Compound  Space group  System  Theory  Remark  Result
LaHO  P4/nmm, no. 129  -  DFT (r2SCAN)  -  gap slope with pressure 0.0 meV/GPa; computed gap slope with log volume 0.00 eV; computed least direct gap slope with log volume 0.35 eV; hydrostatic bulk modulus 102 GPa
In₃AlSb₄  P4̄3m, no. 215  -  r2SCAN+rVV10  -  computed band gap 0.51 eV
R-3m Bi2Se3(0001) on Cmcm CaSO4(100)  -  -  r2SCAN+rVV10  -  work of separation 0.24 J/m²; shortest distance across 3.09 Å; interface dipole -0.15 eV
CeFe2Si2  I4/mmm  -  SevenNet-l3i5 (machine-learned potential)  -  lowest optical phonon at the zone centre (negative if imaginary) 132.8 cm⁻¹
Ag₂InAlO₄  P3̄m1, no. 164  at 300 K  DFT (r2SCAN)  -  frequency below which heat is carried in 100 nm grains (50%) 120 cm-1; frequency below which heat is carried in 100 nm grains (90%) 255 cm-1
ferroelectric orthorhombic HfO₂  -  silicon–lanthanum complex (Si_Hf–La_Hf)  hybrid DFT (HSE06)  some electrons of La_Hf–Si_Hf(-3) may be the host's own  binding energy (positive if they attract) (La_Hf(-1) + Si_Hf(-2) → La_Hf–Si_Hf(-3)) 0.10 eV
C₁₆H₁₉NO₃S  P2₁, no. 4  -  r2SCAN+rVV10  -  computed band gap 3.16 eV
RuSn₂  I4/mcm, no. 140  -2.4% uniaxial strain along [100], other dimensions held  rSCAN  -  density of states within about 0.2 eV of the Fermi level 0.550 states/eV per atom
Sc₂S  P3̄m1, no. 164  +1.2% uniaxial strain along [1-100]  hybrid DFT (HSE06)  -  density of states within about 0.2 eV of the Fermi level 0.807 states/eV per atom; mean Fermi velocity 2.855 10⁵ m/s; energy relative to the unstrained cell 0.241 meV/atom; uniaxial stress, positive in tension 1.030 GPa
Ge₃As₂Se₆  R3̄m, no. 166  -  r2SCAN with spin–orbit coupling  The undoped crystal's own electrons and holes change the coefficient by 10 μV/K or more up to 10¹⁹ per cm³ at 600 K and up to 10²⁰ at 900 K, and the second set's often at heavier doping and lower temperature too. Those values hang on the gap, and on giving electrons and holes the same relaxation time. r2SCAN usually makes a gap too narrow. HSE06 gives these bands a gap of 0.54 eV  undoped Seebeck coefficient (a, 300 K) -14 μV/K; undoped Seebeck coefficient (a, 900 K) -7 μV/K
ZrWMo(011)  Imma, no. 74  outermost layer half a plane of W, subsurface Zr  DFT (r2SCAN)  -  surface energy 3.14 J/m2
Ba₂CuWO₆  C2, no. 5  -  r2SCAN+U  -  field gradient Vzz (Cu) -19.2 ×10²¹ V/m²; field gradient's asymmetry (Cu) 0.05; quadrupole coupling size (Cu) 102 MHz; highest NQR line (Cu) 51.0 MHz
LaPd₄As₃  P4/mmm, no. 123  -  DFT (r2SCAN)  -  reflectance (450 nm) 43 %; reflectance (550 nm) 45 %; reflectance (633 nm) 52 %; reflectance (650 nm) 52 %
C₁₄H₂₂O₂  P2₁, no. 4  -  r2SCAN+rVV10  -  energy above hull 96 meV/atom; cohesive energy 4.57 eV/atom; density 1.30 g/cm³
Bi₃RuO₇  C222₁, no. 20  -  DFT (r2SCAN)  -  magnetic moment 0.00 μB/atom
FeRh₂S₄  P1̄, no. 2  +2% uniaxial strain along [001]  HISS  -  magnetic moment 0.00 μB/atom
Po₃Se₂S₄  P1, no. 1  -  DFT (LDA)  doubtful: it relaxed to a cell whose proportions differ from the given one's by over 8%  bulk modulus 42 GPa
Ba₃InCl₃F₆  P6₃/m, no. 176  -  DFT (r2SCAN)  -  mean on site force constant (Ba) 89 N/m; mean on site force constant (In) 322 N/m; mean on site force constant (Cl) 48 N/m; mean on site force constant (F) 90 N/m
In₂Al₄P₅As  P3m1, no. 156  neutral aluminum vacancy defect (Vac_Al) (site 3 of 4), 48-atom cell, from the pure elements  MACE-MPA-0 (machine-learned potential)  -  formation energy 3.75 eV
Sc₅IrAg₄  P4/mmm, no. 123  -  DFT (r2SCAN)  -  shear modulus 30.8 GPa; Young's modulus 83.9 GPa; Poisson ratio 0.36; density 7.34 g/cm³; hydrostatic bulk modulus 100 GPa; universal anisotropy index 2.2
LaAu₃Ga₃  Pmmn, no. 59  -  DFT (r2SCAN)  -  plasma frequency 4.40 eV; rms Fermi velocity 6.99 ×10⁵ m/s; resistivity times mean free path 19.1 ×10⁻¹⁶ Ω m²; lowest plasma frequency 3.96 eV; highest plasma frequency 4.97 eV; resistivity times mean free path along best axis 15.5 ×10⁻¹⁶ Ω m²
CuSc₂Se₄  Fd3̄m, no. 227  -  DFT (r2SCAN)  -  field gradient's asymmetry (Se) 0.00
Mg₈Pd₂Pt  C2/m, no. 12  -  DFT (r2SCAN)  -  reflectance (450 nm) 68 %; reflectance (550 nm) 71 %; reflectance (633 nm) 74 %; reflectance (650 nm) 76 %
F-43m InAs(110) on P-4m2 CdZnTe2(100) [zincblende (110)], fit 3  -  -  r2SCAN+rVV10  -  work of separation 0.47 J/m²; shortest distance across 2.43 Å; interface dipole -0.07 eV